formula & space group & functional & Fermi-level density of states [per eV per atom] \\
\hline
VRh3 & P63/mmc & r²SCAN & 0.58 \\
PtTe5 & Cmmm & r²SCAN+rVV10 & 0.24 \\
LaY2Ni2B2N3 & I4/mmm & r²SCAN & 0.30 \\
Y2Fe2B2CN & P4mm & r²SCAN & 0.26 \\